Formula	Space group	Functional	Remark	Result
Mo3Ru5	No. 187	PET-OMAD-S (machine-learned potential)	-	conventional cell volume 112.5 Å³; number of formula units Z 1
LaIr2B2C	No. 139	r2SCAN	-	volume of the unit cell 157.6 Å³; number of formula units Z 2
LiSn2B4	No. 38	LDA	-	unit cell volume (Z = 2) 214.6 Å³
PuNbO4	No. 15	r²SCAN+U	-	unit-cell volume (24 atoms) 318.0 Å³
Ir2ZnSi2	No. 164	PET-MAD-S 1.6 (machine-learned potential)	-	unit cell volume 73.06 Å³; number of formula units Z 1
Hg2SSe	P3m1	LDA	-	cell volume V 211.4 Å³; number of formula units Z 2
K2VCl3F	No. 71	HSE06	not the ground state	unit cell volume 334.9 Å³; number of formula units Z 2
USb2O6	No. 12	r²SCAN+D3(BJ)	-	unit cell volume (18 atoms) 266.6 Å³
SrCaGaSbO6	No. 82	MACE-MPA-0 (machine-learned potential)	-	cell volume 247.1 Å³; number of atoms in the cell 20
Ca3Ag3AsP2	No. 190	PBEsol	-	volume of the unit cell 352.9 Å³; number of formula units Z 2
Hf2ZrPbSe8	P3m1	HSE06+D3(BJ)	-	volume of the conventional unit cell 292.1 Å³; number of formula units Z 1
Y3NiPt2Pb3	No. 189	r2SCAN	-	conventional cell volume 197.4 Å³; number of atoms in the cell 9
Mo3ReS8	Pmm2	r²SCAN+rVV10	-	unit cell volume (Z = 1) 215.9 Å³; volume per atom 17.99 Å³
vacancy-ordered layered perovskite Cs3Bi2Br9	-	vdW-DF-cx	-	conventional cell volume (14 atoms) 533.4 Å³
In3Ga2P5	Cm	r2SCAN	-	conventional cell volume 469.1 Å³; number of formula units Z 2
Mg5OSe4	No. 71	HSE06	-	unit cell volume 360.9 Å³; number of formula units Z 2